Calculated properties

HSE06 predicts that Pd3K2S4 (space group Fddd, orthorhombic) has an ε_∞ of 5.73, a refractive index n of 2.39, a birefringence magnitude of 0.431, a R (below E_g) of 0.169 and an electronic dipole polarizability of 30.9 Å³ per formula unit.

HSE06 predicts that Ca3BN3 (space group P4/mmm) has an ε_∞ of 4.53, a refractive index n of 2.13, a birefringence magnitude of 0.317, a R (below E_g) of 0.130 and an electronic dipole polarizability of 13.2 Å³ per formula unit.

HSE06 gives YPSe3S (space group P-1, triclinic) an ε_∞ of 5.48, a refractive index n of 2.34, a birefringence magnitude of 0.342, a R (below E_g) of 0.161 and an electronic dipole polarizability of 22.4 Å³ per formula unit.

HSE06 predicts that VSc2Te4 (space group Cm, monoclinic) has an ε_∞ of 10.5, a refractive index n of 3.24, a birefringence magnitude of 0.225, a R (below E_g) of 0.279 and an electronic dipole polarizability of 34.8 Å³ per formula unit.

r2SCAN predicts that ZnBaF4 (space group Cmc21, orthorhombic) has an ε_∞ of 2.41, an ε_0 − ε_∞ of 9.70, a refractive index n of 1.55, a birefringence magnitude of 0.032, a R (below E_g) of 0.047 and an electronic dipole polarizability of 6.78 Å³ per formula unit. Experimentally, it has a refractive index of 1.499 (at 1060 nm, least principal value).

HSE06 gives InGeO3 (space group C2/c, monoclinic) an ε_∞ of 4.11, a refractive index n of 2.03, a birefringence magnitude of 0.052, a R (below E_g) of 0.115 and an electronic dipole polarizability of 8.38 Å³ per formula unit.

r2SCAN gives SrScO4B (space group Pnma, orthorhombic) an ε_∞ of 3.31, an ε_0 − ε_∞ of 8.89, a refractive index n of 1.82, a birefringence magnitude of 0.028, a R (below E_g) of 0.085 and an electronic dipole polarizability of 9.11 Å³ per formula unit.

HSE06 predicts that V2S3O12 (space group C2/c, monoclinic) has an ε_∞ of 3.13, a refractive index n of 1.77, a birefringence magnitude of 0.061, a R (below E_g) of 0.077 and an electronic dipole polarizability of 19.8 Å³ per formula unit.